First-principles data

formula, theory, remark, result
1L-YOBr/1L-W0.5Mo0.5Te2, HSE06 with r²SCAN's spin-orbit shift, -, calculated bandgap of W0.5Mo0.5Te2 1.29 eV; calculated bandgap of YOBr 5.89 eV
1L-PdS2/1L-ZrSe2, HSE06 with r²SCAN's spin-orbit shift, -, calculated bandgap of ZrSe2 1.075 eV; calculated bandgap of PdS2 2.214 eV
1L-W0.5Mo0.5Te2/1L-WSe2, HSE06 with r²SCAN's spin-orbit shift, -, calculated bandgap of WSe2 1.720 eV; calculated bandgap of W0.5Mo0.5Te2 1.286 eV
HfSeS on Mo0.5W0.5Se2, HSE06 with r²SCAN's spin-orbit shift, -, calculated bandgap of Mo0.5W0.5Se2 1.759 eV; calculated bandgap of HfSeS 1.411 eV
1L-MoS2/1L-HfSSe, HSE06 with r²SCAN's spin-orbit shift, -, calculated bandgap of HfSSe 1.41 eV; calculated bandgap of MoS2 2.07 eV
PtSe2 on ZrNBr, HSE06 with r²SCAN's spin-orbit shift, -, calculated bandgap of ZrNBr 2.58 eV; calculated bandgap of PtSe2 1.74 eV
1L-PtSTe/1L-WS2, HSE06 with r²SCAN's spin-orbit shift, -, calculated bandgap of WS2 2.044 eV; calculated bandgap of PtSTe 1.230 eV
1L-MgI2/1L-In2Se3-tet, HSE06 with r²SCAN's spin-orbit shift, -, calculated bandgap of In2Se3-tet 1.50 eV; calculated bandgap of MgI2 4.25 eV
1L-PtSTe/1L-HfSe2, HSE06 with r²SCAN's spin-orbit shift, -, calculated bandgap of HfSe2 1.132 eV; calculated bandgap of PtSTe 1.230 eV
1L-W0.75Mo0.25S2/1L-WTeS, HSE06 with r²SCAN's spin-orbit shift, -, calculated bandgap of WTeS 1.649 eV; calculated bandgap of W0.75Mo0.25S2 2.048 eV
1L-ZrS2/1L-MoTe2, HSE06 with r²SCAN's spin-orbit shift, "unreliable, as it has next to no gap", calculated bandgap of MoTe2 1.367 eV; calculated bandgap of ZrS2 1.981 eV
1L-WTe2/1L-W0.5Mo0.5Te2, HSE06 with r²SCAN's spin-orbit shift, -, calculated bandgap of W0.5Mo0.5Te2 1.286 eV; calculated bandgap of WTe2 1.139 eV